Calculated properties

We ran r2SCAN on Y4SeS3 (P63/mmc) and found that its states at the Fermi level per eV per atom of its element (Y 4d) is 0.62, its states at the Fermi level per eV per atom of its element (Se 4p) is 0.049 and its states at the Fermi level per eV per atom of its element (S 3p) is 0.050.

We ran r2SCAN on Sc8AsP3Te4 (R-3m) and found that its states at the Fermi level per eV per atom of its element (Sc 3d) is 0.78, its states at the Fermi level per eV per atom of its element (As 4s) is 0.004, its states at the Fermi level per eV per atom of its element (As 4p) is 0.059, its states at the Fermi level per eV per atom of its element (P 3p) is 0.051, its states at the Fermi level per eV per atom of its element (Te 5s) is 0.004 and its states at the Fermi level per eV per atom of its element (Te 5p) is 0.084.

When MgMnCo2C (P4/mmm) is calculated with r2SCAN, the states at the Fermi level per eV per atom of its element (Mn 3d) is 0.53, the states at the Fermi level per eV per atom of its element (Co 3d) is 0.50 and the states at the Fermi level per eV per atom of its element (C 2p) is 0.13.

We ran r2SCAN on Sc3TiIn4 (P4/mmm) and found that its states at the Fermi level per eV per atom of its element (Sc 3d) is 0.68, its states at the Fermi level per eV per atom of its element (Ti 3d) is 0.82, its states at the Fermi level per eV per atom of its element (In 5s) is 0.018 and its states at the Fermi level per eV per atom of its element (In 5p) is 0.13.

We ran r2SCAN on Pt6InBi (P4/mmm) and found that its states at the Fermi level per eV per atom of its element (Pt 5d) is 0.45, its states at the Fermi level per eV per atom of its element (In 5s) is 0.003, its states at the Fermi level per eV per atom of its element (In 5p) is 0.044, its states at the Fermi level per eV per atom of its element (Bi 6s) is 0.013 and its states at the Fermi level per eV per atom of its element (Bi 6p) is 0.15.

We ran r²SCAN+rVV10 on BaZnInBi2 (C2/m) and found that its states at the Fermi level per eV per atom of its element (Ba 5d) is 0.18, its states at the Fermi level per eV per atom of its element (Zn 3d) is 0.005, its states at the Fermi level per eV per atom of its element (In 5s) is 0.14, its states at the Fermi level per eV per atom of its element (In 5p) is 0.21, its states at the Fermi level per eV per atom of its element (Bi 6s) is 0.028 and its states at the Fermi level per eV per atom of its element (Bi 6p) is 0.22.

We ran r2SCAN on Au2TiSn (P4/mmm) and found that its states at the Fermi level per eV per atom of its element (Au 5d) is 0.11, its states at the Fermi level per eV per atom of its element (Ti 3d) is 1.28, its states at the Fermi level per eV per atom of its element (Sn 5s) is 0.020 and its states at the Fermi level per eV per atom of its element (Sn 5p) is 0.14.

We ran r2SCAN on Nb6CoAs2 (P-62m) and found that its states at the Fermi level per eV per atom of its element (Nb 4d) is 0.94, its states at the Fermi level per eV per atom of its element (Co 3d) is 1.07, its states at the Fermi level per eV per atom of its element (As 4s) is 0.022 and its states at the Fermi level per eV per atom of its element (As 4p) is 0.18.

When YPd4CuAl2 (R-3m) is calculated with r2SCAN, the states at the Fermi level per eV per atom of its element (Y 4d) is 0.82, the states at the Fermi level per eV per atom of its element (Pd 4d) is 0.22, the states at the Fermi level per eV per atom of its element (Cu 3d) is 0.18 and the states at the Fermi level per eV per atom of its element (Al 3p) is 0.54.

When Y2HfPt4Ga3 (P-4m2) is calculated with r2SCAN, the states at the Fermi level per eV per atom of its element (Y 4d) is 0.97, the states at the Fermi level per eV per atom of its element (Hf 5d) is 0.99, the states at the Fermi level per eV per atom of its element (Pt 5d) is 0.24, the states at the Fermi level per eV per atom of its element (Ga 4s) is 0.045 and the states at the Fermi level per eV per atom of its element (Ga 4p) is 0.47.

When YbPdSb (F-43m) is calculated with r2SCAN, the states at the Fermi level per eV per atom of its element (Yb 5d) is 0.38, the states at the Fermi level per eV per atom of its element (Yb 4f) is 5.23, the states at the Fermi level per eV per atom of its element (Pd 4d) is 0.27, the states at the Fermi level per eV per atom of its element (Sb 5s) is 0.013 and the states at the Fermi level per eV per atom of its element (Sb 5p) is 0.47.

When Mg4HfPt15 (P4/mmm) is calculated with r2SCAN, the states at the Fermi level per eV per atom of its element (Hf 5d) is 0.27 and the states at the Fermi level per eV per atom of its element (Pt 5d) is 0.85.

When NiInGa (F-43m) is calculated with r2SCAN, the states at the Fermi level per eV per atom of its element (Ni 3d) is 0.43, the states at the Fermi level per eV per atom of its element (In 5s) is 0.049, the states at the Fermi level per eV per atom of its element (In 5p) is 0.29, the states at the Fermi level per eV per atom of its element (Ga 4s) is 0.057 and the states at the Fermi level per eV per atom of its element (Ga 4p) is 0.34.

We ran r2SCAN on La2NiAg3 (Pmm2) and found that its states at the Fermi level per eV per atom of its element (La 5d) is 1.21, its states at the Fermi level per eV per atom of its element (La 4f) is 0.12, its states at the Fermi level per eV per atom of its element (Ni 3d) is 0.43 and its states at the Fermi level per eV per atom of its element (Ag 4d) is 0.044.

When Pd12Pt3Au (P4/mmm) is calculated with r2SCAN, the states at the Fermi level per eV per atom of its element (Pd 4d) is 1.29, the states at the Fermi level per eV per atom of its element (Pt 5d) is 1.46 and the states at the Fermi level per eV per atom of its element (Au 5d) is 0.34.

We ran r2SCAN on LaRhPdIn2 (P4/nmm) and found that its states at the Fermi level per eV per atom of its element (La 5d) is 0.85, its states at the Fermi level per eV per atom of its element (La 4f) is 0.086, its states at the Fermi level per eV per atom of its element (Pd 4d) is 0.20, its states at the Fermi level per eV per atom of its element (Rh 4d) is 0.34, its states at the Fermi level per eV per atom of its element (In 5s) is 0.046 and its states at the Fermi level per eV per atom of its element (In 5p) is 0.55.

When NbMn2Pd9 (P4/mmm) is calculated with r2SCAN, the states at the Fermi level per eV per atom of its element (Nb 4d) is 0.64, the states at the Fermi level per eV per atom of its element (Mn 3d) is 0.18 and the states at the Fermi level per eV per atom of its element (Pd 4d) is 0.48.

We ran r2SCAN on Fe2As3S (Pm) and found that its states at the Fermi level per eV per atom of its element (Fe 3d) is 0.37, its states at the Fermi level per eV per atom of its element (As 4s) is 0.006, its states at the Fermi level per eV per atom of its element (As 4p) is 0.081 and its states at the Fermi level per eV per atom of its element (S 3p) is 0.080.

When SrY3Pt8 (P3m1) is calculated with r2SCAN, the states at the Fermi level per eV per atom of its element (Sr 4d) is 0.34, the states at the Fermi level per eV per atom of its element (Y 4d) is 0.57 and the states at the Fermi level per eV per atom of its element (Pt 5d) is 0.38.

We ran r2SCAN on Ni2Rh4IrPt (P4/mmm) and found that its states at the Fermi level per eV per atom of its element (Ni 3d) is 1.21, its states at the Fermi level per eV per atom of its element (Rh 4d) is 1.26, its states at the Fermi level per eV per atom of its element (Ir 5d) is 0.84 and its states at the Fermi level per eV per atom of its element (Pt 5d) is 0.96.

When Rh2AgB (R-3m) is calculated with r2SCAN, the states at the Fermi level per eV per atom of its element (Rh 4d) is 0.77, the states at the Fermi level per eV per atom of its element (Ag 4d) is 0.061 and the states at the Fermi level per eV per atom of its element (B 2p) is 0.095.

We ran r2SCAN on HfIrAuZn (I-4m2) and found that its states at the Fermi level per eV per atom of its element (Hf 5d) is 0.18, its states at the Fermi level per eV per atom of its element (Ir 5d) is 0.12, its states at the Fermi level per eV per atom of its element (Au 5d) is 0.073 and its states at the Fermi level per eV per atom of its element (Zn 3d) is 0.003.

We ran r²SCAN+rVV10 on Sr3Pd4Sb4 (Immm) and found that its states at the Fermi level per eV per atom of its element (Sr 4d) is 0.29, its states at the Fermi level per eV per atom of its element (Pd 4d) is 0.30, its states at the Fermi level per eV per atom of its element (Sb 5s) is 0.034 and its states at the Fermi level per eV per atom of its element (Sb 5p) is 0.48.

We ran r2SCAN on Mg16AgAl12 (R3m) and found that its states at the Fermi level per eV per atom of its element (Ag 4d) is 0.050 and its states at the Fermi level per eV per atom of its element (Al 3p) is 0.29.

We ran r2SCAN on IrGe2 (I4/mcm) and found that its states at the Fermi level per eV per atom of its element (Ir 5d) is 0.35, its states at the Fermi level per eV per atom of its element (Ge 4s) is 0.054 and its states at the Fermi level per eV per atom of its element (Ge 4p) is 0.19.

When Ca3Zn4Sn2 (C2/m) is calculated with r2SCAN, the states at the Fermi level per eV per atom of its element (Ca 3d) is 0.38, the states at the Fermi level per eV per atom of its element (Zn 3d) is 0.004, the states at the Fermi level per eV per atom of its element (Sn 5s) is 0.009 and the states at the Fermi level per eV per atom of its element (Sn 5p) is 0.18.

We ran r2SCAN on ZnAlB (P3m1) and found that its states at the Fermi level per eV per atom of its element (Zn 3d) is 0.008, its states at the Fermi level per eV per atom of its element (Al 3p) is 0.17 and its states at the Fermi level per eV per atom of its element (B 2p) is 0.10.

When Ba2Sr2Ca (Immm) is calculated with r2SCAN, the states at the Fermi level per eV per atom of its element (Ba 5d) is 0.49, the states at the Fermi level per eV per atom of its element (Sr 4d) is 0.36 and the states at the Fermi level per eV per atom of its element (Ca 3d) is 0.25.

When Nb2FeSi3 (P63/mmc) is calculated with r2SCAN, the states at the Fermi level per eV per atom of its element (Nb 4d) is 0.49, the states at the Fermi level per eV per atom of its element (Fe 3d) is 0.70 and the states at the Fermi level per eV per atom of its element (Si 3p) is 0.066.

We ran r2SCAN on Pd2Se3 (Pbcn) and found that its states at the Fermi level per eV per atom of its element (Pd 4d) is 0.41 and its states at the Fermi level per eV per atom of its element (Se 4p) is 0.47.

We ran r2SCAN on CaFe2Si3 (Cmcm) and found that its states at the Fermi level per eV per atom of its element (Ca 3d) is 0.13, its states at the Fermi level per eV per atom of its element (Fe 3d) is 0.42 and its states at the Fermi level per eV per atom of its element (Si 3p) is 0.095.

We ran r2SCAN on La3IrSn3 (C2/m) and found that its states at the Fermi level per eV per atom of its element (La 5d) is 0.69, its states at the Fermi level per eV per atom of its element (La 4f) is 0.071, its states at the Fermi level per eV per atom of its element (Ir 5d) is 0.61, its states at the Fermi level per eV per atom of its element (Sn 5s) is 0.024 and its states at the Fermi level per eV per atom of its element (Sn 5p) is 0.33.